First-principles data

Q: What does r2SCAN+rVV10 give for the Im-3m W(100)/R-3m Ba3Nb2O8(01-12) interface?
A: The shortest distance across is 1.95 Å and the interface dipole is 1.90 eV.

Task: estimate the PBEsol result for Na3Ba3PBi2 [P-62m].
Answer: elastic constant C13 18.09 GPa, elastic constant C33 54.56 GPa, elastic constant C44 22.34 GPa, Poisson's ratio (Hill average) 0.234, longitudinal speed of sound in a polycrystal 3.211 km/s and transverse speed of sound in a polycrystal 1.891 km/s

Q: What does the RPA on formation and cohesion (on r2SCAN's orbitals) give for Sr2IrO3 [Immm]?
A: The cohesive energy by the RPA is 5.10 eV per atom and the formation energy by the RPA is -2.15 eV per atom.

Task: estimate the HSE06 result for NaV3O7 [P1].
Answer: energy of formation -2.50 eV/atom

Q: What does PBEsol give for ZrPt2Cu [I4/mmm]?
A: The volume is 15.4 Å³/atom.

Task: estimate the r2SCAN+rVV10 result for the R32 Ni3Se2(10-11)/Cmce P(010) interface.
Answer: shortest distance across 2.13 Å and interface dipole -0.0238 eV

Q: What does r2SCAN+rVV10 give for Ba2OBr2 [Ibam]?
A: The bulk over shear modulus is 3.01, the longitudinal sound speed is 3.10 km/s, the transverse sound speed is 1.49 km/s, the mean sound speed is 1.67 km/s, the Debye temperature is 158 K and the minimum lattice thermal conductivity is 0.34 W/(m K).

Q: What does r2SCAN give for Ba2Ta5O9 [P4/mmm]?
A: The resistivity times mean free path along worst axis is 279 ×10⁻¹⁶ Ω m².

Task: estimate the PBEsol result for Sc2MnRu2Sn [P-3m1].
Answer: lowest optical phonon at the zone centre (negative if imaginary) 104.2 cm⁻¹

Task: estimate the r2SCAN+rVV10 result for TlCdZnCl5 [C2/c].
Answer: band centre from the valence band top (filled shells, Zn 3d) -5.32 eV, electrons per atom (filled shells, Cl 3p) 5.6 and band centre from the valence band top (filled shells, Cl 3p) -1.82 eV

Q: What does HSE06 give for AgScP2O7 [P2_1/c]?
A: The computed least direct gap is 5.30 eV and the computed band gap with spin-orbit coupling is 5.22 eV.

Task: estimate the r2SCAN+rVV10 result for Na2TlAsS4 [Pmn2_1].
Answer: field gradient Vzz (Na) -1.24 ×10²¹ V/m², field gradient's asymmetry (Na) 0.34, quadrupole coupling size (Na) 3.11 MHz, highest NQR line (Na) 1.59 MHz, field gradient Vzz (Tl) 18.6 ×10²¹ V/m² and field gradient's asymmetry (Tl) 0.85

Q: What does r2SCAN+rVV10 give for C16H18BrNO2 [P2_1]?
A: The electrons per atom (filled shells, C 2p) is 2.8, the band centre from the valence band top (filled shells, C 2p) is -4.34 eV, the electrons per atom (filled shells, H 1s) is 0.7, the band centre from the valence band top (filled shells, H 1s) is -5.36 eV, the electrons per atom (filled shells, O 2p) is 4.7 and the band centre from the valence band top (filled shells, O 2p) is -2.53 eV.

Task: estimate the HSE06 result for the BaCuScS3 (130) surface [Cmcm] (Cu-terminated, with Ba beneath, from the bulk band edges).
Answer: surface electron affinity 2.63 eV

Q: What does r2SCAN give for PrMg3 [Fm-3m]?
A: The electron phonon coupling lambda is 0.31, the three lowest branches share of lambda is 60 %, the superconducting temperature without 4f moments is 0.00 K, the superconducting temperature anisotropic without 4f moments is 0.00 K, the Sommerfeld coefficient with phonon enhancement is 5.6 mJ/(K² mol of formula units) and the states of both spins at Fermi level is 0.45 per eV per atom.

Q: What does r2SCAN give for SrTaN2 [R-3m]?
A: The computed band gap is 0.00 eV.

Q: What does PBEsol give for ordered Mg0.2Zn0.8S0.6Se0.4 [Imm2]?
A: The elastic Debye temperature is 305.9 K.

Task: estimate the r2SCAN result for the (10-11) surface of covellite CuS [P63/mmc] (ending in S (out of CuS) over CuS and Cu).
Answer: work function 5.39 eV

Q: What does r2SCAN give for a neutral copper vacancy defect in LaCuSe2 [P2_1/c] (under copper-rich conditions)?
A: The defect formation energy is 0.26 eV.

Q: What does r2SCAN give for ordered YAu2In0.5Ga1.5 [P-4m2]?
A: The colour CIELAB (L*) is 77, the colour CIELAB (a*) is 2, the colour CIELAB (b*) is 5 and the colour CIELAB (C*) is 5.

Q: What does r2SCAN give for VO(AsO4) [Cc]?
A: The bulk over shear modulus is 1.42, the longitudinal sound speed is 5.11 km/s, the transverse sound speed is 3.08 km/s, the mean sound speed is 3.40 km/s, the Debye temperature is 437 K and the minimum lattice thermal conductivity is 1.2 W/(m K).

Task: estimate the r2SCAN result for the defect chalcopyrite CdAl2Te4 (101) surface (remark: may be polar).
Answer: surface energy 0.38 J/m2

Q: What does r2SCAN give for ordered Ta0.5Nb1.5Ga [Cmmm]?
A: The elastic constant (C11) is 204 GPa, the elastic constant (C12) is 144 GPa, the elastic constant (C13) is 184 GPa, the elastic constant (C22) is 266 GPa, the elastic constant (C23) is 119 GPa and the elastic constant (C33) is 206 GPa.

Task: estimate the r2SCAN+rVV10 result for I41/amd MoB(001) on I41/amd ZrSiO4(110).
Answer: shortest distance across 2.22 Å and interface dipole 0.07 eV